Computed values

Crystal & Symmetry & Method & Remark & Bulk/shear modulus ratio & Longitudinal speed of sound [km/s] & Transverse wave speed c$_T$ [km/s] & Average sound velocity [km/s] & θ$_D$ [K] & Amorphous limit of the lattice thermal conductivity [W/m·K] \\
\hline
tetragonal RhGeRuO$_6$ & P4$_2$nm, tetragonal & r²SCAN & - & 2.14 & 7.91 & 4.25 & 4.74 & 653 & 2.0 \\
monoclinic PtSeS & P2$_1$/m, monoclinic & r2SCAN+rVV10 & - & 1.48 & 3.23 & 1.93 & 2.13 & 234 & 0.53 \\
cubic Rh$_2$FeSc & Fm$\bar{3}$m, cubic & r²SCAN & metallic, and in good metals electrons carry most of the heat & 2.34 & 5.67 & 2.96 & 3.31 & 401 & 1.1 \\
ilmenite NaBiO3 & R-3 & r²SCAN & - & 2.14 & 4.12 & 2.21 & 2.47 & 303 & 0.81 \\